CrNa3O8P2 in C2/m by r²SCAN+U -> shear modulus of elasticity 53.3 GPa, modulus of elasticity in tension 134 GPa, Poisson's ratio σ 0.26, ρ_calc 3.32 g/cm3, modulus of hydrostatic compression 90.3 GPa, universal elastic anisotropy index 0.99
AuLaPd4 in F-43m by r2SCAN meta-GGA -> average Bader charge of La 1.65 e, average Bader charge of Pd -0.30 e, average Bader charge of Au -0.46 e